Simulation summary

Crystal	Space group	Functional	Result
CuBe<sub>2</sub>GaSe<sub>4</sub>	#121	r²SCAN	theoretical Kane energy of the transition across the least direct gap 5.07 eV
Ca<sub>3</sub>Al<sub>2</sub>P<sub>4</sub>	#15	r²SCAN	theoretical Kane energy of the transition across the least direct gap 0.00 eV; theoretical height of the onset of absorption above the band gap 0.75 eV
Cu<sub>12</sub>Si<sub>5</sub>O<sub>16</sub>	#197	r²SCAN	theoretical Kane energy of the transition across the least direct gap 0.00 eV